ZnCd3P8 (P2_1) | DFT (r2SCAN) | cell volume V: 537.4 Å³ | number of formula units Z: 2
Pd7Tl (I4/mmm) | MS-B86bl | cell volume: 248.5 Å³ | number of atoms in the cell: 16
Rh8RuOs (P2/m) | hybrid DFT (HSE06) | cell volume: 134.9 Å³ | number of atoms in the cell: 10
Hg3O2I (C2/m) | r2SCAN+D4 | unit cell volume (24 atoms): 558.2 Å³
Ga2FeCe (Cmcm) | PET-OMat-S (machine-learned potential) | unit cell volume (Z = 4): 296.0 Å³
Sc3Ta2TlB8Bi (P3m1) | DFT (r2SCAN) | cell volume: 190.7 Å³ | number of atoms in the cell: 15
AlTlS2 (I4/mcm) | DFT (r2SCAN) | unit cell volume: 381.8 Å³ | number of atoms in the cell: 16
SnNiZr (P6_3mc) | AM05 | unit-cell volume (6 atoms): 107.5 Å³
KNaSi2O5 (P21/c) | DFT (r2SCAN) | volume of the unit cell (36 atoms): 487.4 Å³
Cd4SiS6 (Cc) | r2SCAN+rVV10 | unit cell volume: 1006 Å³ | number of atoms in the cell: 44 | volume per atom: 22.87 Å³
WRb2Br6 (Fm-3m) | rVV10+U | cell volume V (Z = 4): 1126 Å³
La6Ir3Ge (P21/m) | DFT (r2SCAN) | unit cell volume (20 atoms): 590.8 Å³
Zr2SrLiF11 (C2/m) | DFT (r2SCAN) | unit cell volume (Z = 2): 450.0 Å³ | volume per atom: 15.00 Å³
D022 Ni3Nb | DFT (PBE) | volume of the unit cell (8 atoms): 99.05 Å³
Pt3Li (Pm-3m) | DFT (r2SCAN) | volume of the conventional unit cell: 57.07 Å³ | number of formula units Z: 1
Hf3LiN4 (I4/mmm) | DFT (r2SCAN) | unit cell volume: 177.9 Å³ | number of formula units Z: 2